Calculated properties

At the r2SCAN+rVV10 level, single-layer HfSe2 contacted by Zn (0001) shows a work of separation without relaxation of 0.527 J/m^2, an equilibrium interlayer distance d_eq of 3.032 angstrom, a contact work function of 4.228 eV and a sheet-induced vacuum level shift of 0.657 eV. At the r²SCAN level, TaNbMoCr in F-43m shows a 11 component of the elastic stiffness tensor in Voigt notation of 341 GPa, a 12 component of the elastic stiffness tensor in Voigt notation of 115 GPa and a 44 component of the elastic stiffness tensor in Voigt notation of 71.1 GPa.